First-principles data

compound & symmetry & theory & remark & result \\
\hline
Tl$_2$PdF$_3$Br & #38 & vdW-DF-cx & - & conventional cell volume 307.4 Å³; number of formula units Z 2; volume per atom 21.96 Å³ \\
Hf$_4$Ti$_2$SiGe$_3$ & #38 & PBEsol & - & unit-cell volume 346.9 Å³; number of formula units Z 2 \\
Rb$_2$SnTeO$_6$ & #163 & r2SCAN & - & volume of the conventional unit cell 333.6 Å³; number of formula units Z 2; volume per atom 16.68 Å³ \\
Cs$_2$Ag$_2$CrSe$_4$ & #72 & r²SCAN+rVV10 & - & unit cell volume (Z = 4) 1029 Å³; volume per atom 28.57 Å³ \\
Y3PdAg2 & P4/mmm & r2SCAN & - & unit cell volume (6 atoms) 138.1 Å³ \\
RbBa$_3$BiO$_6$ & #167 & r2SCAN & - & conventional cell volume (hexagonal axes) 1225 Å³; number of atoms in the cell 66; volume per atom 18.56 Å³ \\
Pt3S4Te2 & C2/m & r²SCAN+D3(BJ) & - & unit cell volume (18 atoms) 393.9 Å³ \\
lanthanum fluoride & #194 & r2SCAN & - & volume of the conventional unit cell 110.0 Å³; number of formula units Z 2 \\
tetragonal SrHfO3 & I4/mcm & PET-OMAD-S (machine-learned potential) & - & unit cell volume 268.6 Å³; number of formula units Z 4; volume per atom 13.43 Å³ \\
Sc11Nb3O24 & P1 & r2SCAN & - & unit cell volume 431.7 Å³; number of formula units Z 1 \\
Zr2Si4CGe5 & P3m1 & PBE & - & unit cell volume 225.7 Å³; number of formula units Z 1 \\
rhombohedral chromium(III) chloride & - & r²SCAN+rVV10 & - & cell volume (hexagonal axes, 24 atoms) 530.2 Å³ \\
Ba$_2$HgAsBi & #36 & r2SCAN & - & unit-cell volume 722.9 Å³; number of formula units Z 4 \\
LaYRhCu & #38 & PBEsol & - & cell volume V 174.5 Å³; number of atoms in the cell 8; volume per atom 21.82 Å³ \\
ordered AlP$_{0.25}$As$_{0.75}$ & #7 & GFN1-xTB (tight binding) & - & volume of the unit cell 344.6 Å³; number of atoms in the cell 16; volume per atom 21.54 Å³ \\
Bi$_8$In$_2$RhIrTa$_4$O$_{28}$ & #1 & HSE06 & - & volume of the conventional unit cell (44 atoms) 617.3 Å³; volume per atom 14.03 Å³ \\
Ag$_6$Mo$_{10}$O$_{33}$ & #2 & r²SCAN+D4 & - & volume of the conventional unit cell (49 atoms) 641.9 Å³ \\
MgInI$_2$Cl & #123 & r2SCAN & - & cell volume (Z = 1) 165.8 Å³; volume per atom 33.15 Å³ \\
SnNb$_2$GaSb$_2$ & #115 & PBEsol & - & unit cell volume (6 atoms) 119.4 Å³ \\
Mg$_4$Si & #139 & r2SCAN & - & volume of the conventional unit cell (10 atoms) 225.5 Å³ \\
Y3In3SeS5 & Cm & PET-OMat-S (machine-learned potential) & doubtful: the cells may differ in a second way, such as a distortion that only some of them made, so their differences needn't come from the stated change & volume of the conventional unit cell 651.7 Å³; number of atoms in the cell 24 \\
TiRh & P4/mmm & PW91 & - & cell volume V 30.04 Å³; number of formula units Z 1; volume per atom 15.02 Å³ \\
GaAlSb2 & Pmn21 & r2SCAN & - & cell volume V 233.2 Å³; number of formula units Z 2; volume per atom 29.15 Å³ \\
NaNbS$_3$ & #161 & r2SCAN & - & cell volume V (hexagonal axes) 654.3 Å³; number of formula units Z 6 \\